{"compound": "tetragonal Cs1 I1 O4", "space_group": "I41/amd", "method": "DFT (LDA)", "volume of the conventional unit cell [Å³]": 461.2, "number of atoms in the cell": 24}
{"compound": "orthorhombic Co1 Cu1 Fe2", "space_group": "Pmmm", "method": "EAM (force field)", "volume of the conventional unit cell [Å³]": 46.82, "number of formula units Z": 1}
{"compound": "monoclinic F6 Pb2 Sn1", "space_group": "Cm", "method": "DFT (r2SCAN)", "volume of the conventional unit cell (18 atoms) [Å³]": 310.1}
{"compound": "monoclinic Al2 Ga3 P4 Sb1", "space_group": "Cm", "method": "hybrid DFT (HSE06)", "volume of the conventional unit cell [Å³]": 438.8, "number of formula units Z": 2}
{"compound": "rhombohedral Ba2 Cu1 Mg1", "space_group": "R3m", "method": "DFT-PBEsol", "volume of the conventional unit cell (hexagonal axes) [Å³]": 469.5, "number of formula units Z": 3}
{"compound": "Ca2Al2Se5", "space_group": "Ima2", "method": "DFT (r2SCAN)", "volume of the conventional unit cell (36 atoms) [Å³]": 883.7}
{"compound": "hexagonal F6 K1 Li1 Si1", "space_group": "P63mc", "method": "r2SCAN0", "volume of the conventional unit cell (Z = 4) [Å³]": 448.6}
{"compound": "triclinic C7H5Br2NO2", "space_group": "P-1", "method": "r2SCAN+rVV10", "volume of the conventional unit cell (34 atoms) [Å³]": 401.5}
{"compound": "orthorhombic Dy3 Ga1 O6", "space_group": "Cmc21", "method": "r2SCAN+rVV10", "volume of the conventional unit cell [Å³]": 524.4, "number of atoms in the cell": 40}
{"compound": "cubic Br6 Cr1 Cs2 Tl1", "space_group": "Fm-3m", "method": "r2SCAN+U+rVV10", "volume of the conventional unit cell (Z = 4) [Å³]": 1397, "volume per atom [Å³]": 34.92}
{"compound": "demicheleite-(Br) (bismuth sulfobromide)", "space_group": "Pnma", "method": "PBE+D3(BJ)", "volume of the conventional unit cell [Å³]": 321.6, "number of formula units Z": 4}
{"compound": "CaBi2TiO6", "space_group": "R3", "method": "SevenNet-0 (machine-learned potential)", "volume of the conventional unit cell (hexagonal axes, Z = 3) [Å³]": 435.2}
{"compound": "monoclinic Hg1 S4 Zn3", "space_group": "Cm", "method": "AM05", "volume of the conventional unit cell (16 atoms) [Å³]": 333.6}
{"compound": "orthorhombic Bi2 Eu1 Mg1", "space_group": "Fmmm", "method": "hybrid DFT (HSE06)", "volume of the conventional unit cell [Å³]": 997.9, "number of atoms in the cell": 32}
{"compound": "tetragonal Ge1 Mg1 Ta1", "space_group": "P4/nmm", "method": "DFT (r2SCAN)", "volume of the conventional unit cell (6 atoms) [Å³]": 111.4}
{"compound": "Tl3AsS4 fangite", "method": "vdW-DF-cx", "volume of the conventional unit cell [Å³]": 855.0, "number of atoms in the cell": 32}
{"compound": "monoclinic As4 Li7 Nb1", "space_group": "C2/c", "method": "PET-OMat-S+D3(BJ) (machine-learned potential)", "volume of the conventional unit cell [Å³]": 838.6, "number of atoms in the cell": 48}
{"compound": "GeOF2", "space_group": "Cc", "method": "rev-vdW-DF2", "volume of the conventional unit cell (16 atoms) [Å³]": 191.2}
{"compound": "orthorhombic Be2 Ca3 Si3", "space_group": "Cmcm", "method": "DFT-PBEsol", "volume of the conventional unit cell (32 atoms) [Å³]": 626.2}
{"compound": "tetragonal Al1 Bi2 O6 Ti1", "space_group": "P4/mmm", "method": "SevenNet-l3i5 (machine-learned potential)", "volume of the conventional unit cell [Å³]": 116.3, "number of formula units Z": 1}
{"compound": "zircon-type yttrium orthovanadate", "method": "MACE-MPA-0 (machine-learned potential)", "volume of the conventional unit cell (24 atoms) [Å³]": 334.7}
{"compound": "Au2Ga", "space_group": "P63/mmc", "method": "MACE-MPA-0 (machine-learned potential)", "volume of the conventional unit cell (Z = 2) [Å³]": 106.3}
{"compound": "orthorhombic Ba1 Nb1 O6 Pb1 Sr1", "space_group": "Pmmm", "method": "MACE-MPA-0 (machine-learned potential)", "volume of the conventional unit cell (10 atoms) [Å³]": 159.1, "volume per atom [Å³]": 15.91}
{"compound": "trigonal Mg1 O4 Zn3", "space_group": "P3m1", "method": "DFT-PBE", "volume of the conventional unit cell (8 atoms) [Å³]": 98.35, "volume per atom [Å³]": 12.29}
{"compound": "cubic At6 Cs2 K1 Sc1", "space_group": "Fm-3m", "method": "r2SCAN+rVV10", "volume of the conventional unit cell (40 atoms) [Å³]": 1990}
{"compound": "trigonal Co4 Nb2 Si3", "space_group": "P-3m1", "method": "SevenNet-l3i5 (machine-learned potential)", "remark": "doubtful: it relaxed to a cell whose proportions differ from the given one's by over 8%", "volume of the conventional unit cell (Z = 1) [Å³]": 115.0}
{"compound": "Pb2CdO2Cl2", "space_group": "C2/m", "method": "r2SCAN+rVV10", "volume of the conventional unit cell (14 atoms) [Å³]": 299.3}
{"compound": "tetragonal Al2 N1 P1", "space_group": "P4/mmm", "method": "LAK", "volume of the conventional unit cell [Å³]": 49.64, "number of atoms in the cell": 4, "volume per atom [Å³]": 12.41}
{"compound": "orthorhombic La2 O5 Ti1", "space_group": "Pnma", "method": "DFT (r2SCAN)", "volume of the conventional unit cell [Å³]": 495.1, "number of atoms in the cell": 32, "volume per atom [Å³]": 15.47}
{"compound": "tetragonal Bi1 Se3", "space_group": "P4/mmm", "method": "PBE+D4", "volume of the conventional unit cell [Å³]": 102.2, "number of atoms in the cell": 4}
{"compound": "orthorhombic Al2 As1 Ga3 Sb4", "space_group": "Imm2", "method": "PET-OMat-S (machine-learned potential)", "volume of the conventional unit cell (20 atoms) [Å³]": 576.9}
{"compound": "monoclinic C3 La2 Mo2", "space_group": "C2/m", "method": "WC", "volume of the conventional unit cell (14 atoms) [Å³]": 238.5}